Within r2SCAN+rVV10 with HSE06 band edges, ZnSe (100) (F-43m) deposited on BaZnOS (010) (Cmcm) is found to have a valence offset (film less substrate) of 1.25 eV and a conduction offset (film less substrate) of 0.21 eV.
Within DFT (r2SCAN), RhZrAs (F-43m, no. 216) is found to have a lowest optical phonon at the zone centre (negative if imaginary) of 192.2 cm⁻¹, a mean electronic relative permittivity of 15.40, a mean lattice thermal conductivity at 300 K of 22.75 W/(m K), a mean lattice thermal conductivity at 300 K with a single isotope of each element of 23.36 W/(m K), a long-wavelength refractive index (mean over directions) of 3.924 and a birefringence (extraordinary less ordinary index) of 0.000.
Within DFT (r2SCAN), Y12Co6Sb (Im-3) is found to have a site moments (Y) of -0.12 μB and a site moments (Co) of 0.96 μB.
C10H14B2Cl4N2O4Pd (P-1) was studied in r2SCAN+rVV10, where its energy above hull equals 197 meV/atom, its cohesive energy equals 4.71 eV/atom and its density equals 2.02 g/cm³.
rhombohedral YOF was studied in DFT (r2SCAN), where its lattice thermal conductivity along a at 300 K by the Boltzmann equation in r2SCAN equals 8.46 W/(m K), its lattice thermal conductivity along b at 300 K by the Boltzmann equation in r2SCAN equals 8.46 W/(m K), its lattice thermal conductivity along c at 300 K by the Boltzmann equation in r2SCAN equals 5.85 W/(m K), its free path beyond which half of the heat is carried at 300 K by the Boltzmann equation in r2SCAN equals 20.3 nm, its mean lattice thermal conductivity with one isotope of each element at 300 K by the Boltzmann equation in r2SCAN equals 7.59 W/(m K) and its share of the heat-carrying phonons' scattering that is by four-phonon collisions at 300 K by the Boltzmann equation in r2SCAN equals 6.0 %.
MoO2 (100) (P42/mnm) deposited on RbNdO2 (0001) (R-3m) was studied in r2SCAN+rVV10 (remark: this method failed a lab check: work of separation), where its work of separation equals 0.565 J/m².
Negative charge carriers (e⁻) in PtSe (P42/mmc, no. 131) was studied in r2SCAN with spin–orbit coupling (remark: The undoped crystal's own electrons and holes change the coefficient by 10 μV/K or more up to 10¹⁸ per cm³ at 300 K, up to 10¹⁹ at 600 K and up to 10²⁰ at 900 K, and the second set's often at heavier doping and lower temperature too. Those values, of which some even have their sign reversed, hang on the gap, and on giving electrons and holes the same relaxation time. r2SCAN usually makes a gap too narrow. HSE06 gives these bands a gap of 1.07 eV), where its Seebeck coefficient at 900 K (doping 1e+18 per cm³) equals 24 μV/K, its Seebeck coefficient at 900 K (doping 1e+19 per cm³) equals -7 μV/K, its Seebeck coefficient at 900 K (doping 1e+20 per cm³) equals -155 μV/K and its Seebeck coefficient at 900 K (doping 1e+21 per cm³) equals -97 μV/K.
Within G0W0 from r2SCAN, Cd3Te2Se (Imm2) (start: r²SCAN, carriers: holes) is found to have a hole mass by G0W0, in the lightest direction of 0.25 mₑ, a hole mass by G0W0, in the heaviest direction of 0.97 mₑ, an assured density-of-states mass of the holes by G0W0 of 0.47 mₑ, a complexity factor of the holes by G0W0 of 1.0 and an assured complexity factor of the holes by G0W0 of 1.0.
Ca4As2S (I-42d, no. 122) was studied in r2SCAN+rVV10, where its density equals 3.35 g/cm³, its energy above competing phases equals 11 meV/atom and its cohesive energy equals 4.27 eV/atom.
Within DFT (r2SCAN), Co4MnMo (F-43m, no. 216) is found to have a colour CIELAB (L*) of 81, a colour CIELAB (a*) of 1, a colour CIELAB (b*) of 0.00 and a colour CIELAB (C*) of 1.
Within DFT (r2SCAN), the (0001) surface of YMg2Au3 (P-3m1) (remark: perhaps lowered by a distortion) is found to have a surface energy of 0.99 J/m2.
Within r2SCAN+U, LiAgMn2Cl6 (R3) is found to have an electron density of states mass of 0.41 m_e, an effective density of conduction states at 300 K of 6.7e+18 per cm³, a distance to the next conduction band of its spin of 0.35 eV, a distance to the conduction bottom of the other spin of 0.01 eV, a hole mass of 6.7 m_e and a hole density of states mass of 4.7 m_e.
Within HSE06+D3, PSeCl (P3m1) is found to have a lowest optical phonon at the zone centre (negative if imaginary) of 63.53 cm⁻¹.
The (100) surface of LaPdZnGe2 (I-4m2) (8.4 Å film) was studied in MS-PBEl (remark: doubtful: it includes the strain energy of another functional's geometry), where its surface energy equals 1.22 J/m2.
the Si1−xGex (x = 0.875)–Si1−xGex (x = 0.75) heterointerface, pseudomorphic on Si0.25Ge0.75(001) was studied in HSE06 with spin–orbit coupling, where its electron barrier from the first layer into the second equals -0.058 eV, its hole barrier from the first layer into the second equals 0.126 eV, its calculated first layer's gap equals 0.856 eV and its calculated second layer's gap equals 0.925 eV.
Within mBEEF, TiSnPtTe6 (P3m1) (remark: doubtful: it includes the strain energy of another functional's geometry) is found to have an energy of formation of -0.42 eV/atom.